First-principles data

With r2SCAN meta-GGA, we obtain for iridium-193 Mössbauer spectra of Nb₆NiIr (#200) an isomer shift (IS) at the Ir site relative to Ir metal of 1.85 mm/s and an Ir Mössbauer ΔE_Q of 0.00 mm/s.

Calculations on rhombohedral Ti₈C₅ (01-12) grown on orthorhombic Cu₂SnTe₃ (010) with r²SCAN+rVV10 yield a work per unit area to separate the interface into two free surfaces of 1.92 J/m^2, a minimum distance across the interface d_min of 1.97 Å and a contact potential difference Φ(Ti₈C₅) − Φ(Cu₂SnTe₃) of -0.571 eV.

With HSE06+SOC, we obtain for hole carriers in SbTe (#164) a 600 K Seebeck coefficient when doped to 1e+18 carriers per cubic centimeter of 62 uV/K, a 600 K Seebeck coefficient when doped to 1e+19 carriers per cubic centimeter of 72 uV/K and a 600 K Seebeck coefficient when doped to 1e+20 carriers per cubic centimeter of 86 uV/K.

With r²SCAN+rVV10 with HSE06 band edges, we obtain for the point defect In_Sn in Sn₅(BF₄)F₉ (#14) (4e Wyckoff site, (x, y, z) = (0.38, 0.16, 1.0)) a 0–0 transition energy for electron capture starting from charge state 0 of 3.16 eV, a Franck–Condon shift for electron capture at charge 0 of 1.63 eV, a ⟨ħω⟩ (e⁻ capture, initial q = 0) of 45 meV, a lower bound on the Huang–Rhys factor S for electron capture in charge state 0 of 36.3, a classical nonradiative multiphonon (NMP) barrier for electron capture in charge state 0 of 0.36 eV and a photoluminescence peak energy for radiative recombination of a conduction-band electron with the defect in charge state 0 of 1.53 eV.

Calculations on HfZr₅C₄ (#12) with r2SCAN meta-GGA yield an unscreened intraband plasma energy of 2.45 eV, a lowest of the three principal unscreened plasma energies of 1.74 eV, a lowest bulk plasmon energy of 19.28 eV, a negative of the ratio of the real to the imaginary part of the permittivity at 633 nm of 0.04, a solar absorptivity of the opaque material of 50 % and a visible light transmittance of a 10 nm film of 38 %.

Calculations on Cs₃UF₇ (#8) with r²SCAN+U yield a magnetization M of 0.2 μB/atom.

With HSE06 hybrid DFT, we obtain for C on Al's site next to C on O's site in alpha-Al2O3 (R-3c) (remark: a level of C_Al–C_O may be missing) a metastable (3+/2+) defect level above the top of the valence band of 3.57 eV, a metastable (3+/2+) defect level below the bottom of the conduction band of 4.54 eV, a metastable (2+/+) defect level above the top of the valence band of 2.72 eV, a metastable (2+/+) defect level below the bottom of the conduction band of 5.39 eV, a metastable (+/0) defect level above the top of the valence band of 2.95 eV and a metastable (+/0) defect level below the bottom of the conduction band of 5.16 eV.

Calculations on Mg₃TiAg₄ (#123) with r²SCAN+D3(BJ)-ATM yield a formation energy of -0.1 eV atom⁻¹.

With r2SCAN meta-GGA, we obtain for MgMnB₄ (#65) a real part of the dielectric function at 633 nm of 13 and an imaginary part of the dielectric constant at a wavelength of 633 nm of 18.

With HSE06 hybrid DFT, we obtain for the point defect S_P in zincblende gallium monophosphide (#216) (remark: shallow levels aren't counted) a charge state with the lowest formation energy at every E_F in the gap of 1 e.

Calculations on BiCd₂InO₆ (#146) with r2SCAN meta-GGA yield a formation energy of -1.3 eV atom⁻¹.

Calculations on calcium silicon nitride (#33) with r2SCAN meta-GGA yield an E_above_hull of 21 meV/atom, a cohesive energy (E_coh) of 5.51 eV atom⁻¹ and a theoretical density of 3.22 g/cm³.

With r²SCAN+rVV10, we obtain for Rb2Ce2MgSe6 (C2/m) an average net Bader charge per Rb atom of 0.81 e, an average net Bader charge per Ce atom of 1.86 e, an average net Bader charge per Mg atom of 1.69 e and an average net Bader charge per Se atom of -1.17 e.

Calculations on CoPd2Zn (P4mm) with DFT-LDA yield a cell volume per atom of 13 Å³ per atom.

With r2SCAN meta-GGA, we obtain for cesium trifluorostannate (#62) an elastic constant C11 of 17.3 GPa, an elastic constant C12 of 14.3 GPa, an elastic constant C13 of 5.8 GPa, an elastic constant C22 of 68.9 GPa, an elastic constant C23 of 13.5 GPa and an elastic constant C33 of 31.2 GPa.

Calculations on Hf2Pt3Au (P4mm) with r2SCAN meta-GGA yield a L* value of 67, a CIELAB red-green coordinate a* of -1, a yellowness (b*) of -8 and a C* value in CIELAB color space of 8.